Computed values

Compound; Symmetry; Theory; Spin polarisation at the Fermi level [%]
CuV3O8; Cm; DFT (r2SCAN); -100
NiMnSbO6; P-31c; r2SCAN+U; -100
Cu2Cr2O7; C2/c, monoclinic; r2SCAN+U; -100